Calculated properties

* RbSmS2 (R-3m): r2SCAN and r2SCAN+rVV10 maximum polar-mode LO frequency ω$_{LO}$ 289 cm⁻¹
* YTiO$_{3}$ (Cc): r2SCAN+U and HSE06 maximum polar-mode LO frequency ω$_{LO}$ 748 cm⁻¹
* MnSnS$_{4}$ (P2/m): r2SCAN+rVV10 and PBEsol+U maximum polar-mode LO frequency ω$_{LO}$ 361 cm⁻¹
* CuMoO$_{4}$ (Cmcm): r2SCAN and HSE06 maximum polar-mode LO frequency ω$_{LO}$ 999 cm⁻¹
* CrH2P3O10·2H2O (P2/c): r2SCAN+U+rVV10 and HSE06 maximum polar-mode LO frequency ω$_{LO}$ 3754 cm⁻¹
* MgSiTeO6 (P-31c): r2SCAN maximum polar-mode LO frequency ω$_{LO}$ 836 cm⁻¹
* NiHfTeO6 (P-31c): r2SCAN+U and HSE06 maximum polar-mode LO frequency ω$_{LO}$ 725 cm⁻¹
* Al2CS (P-4m2): r2SCAN maximum polar-mode LO frequency ω$_{LO}$ 809 cm⁻¹
* BiAsO$_{3}$ (P2$_{1}$/c): r2SCAN and r2SCAN+rVV10 maximum polar-mode LO frequency ω$_{LO}$ 751 cm⁻¹
* HgAu$_{2}$F$_{8}$ (P4/mcc): r2SCAN maximum polar-mode LO frequency ω$_{LO}$ 625 cm⁻¹
* Rb2CoCl4 (Pnma): r2SCAN+U+rVV10 and HSE06 maximum polar-mode LO frequency ω$_{LO}$ 347 cm⁻¹
* Rb$_{3}$Ti$_{2}$Cl$_{9}$ (Cmc2$_{1}$): r2SCAN+U+rVV10 and HSE06 (remark: has imaginary modes) maximum polar-mode LO frequency ω$_{LO}$ 390 cm⁻¹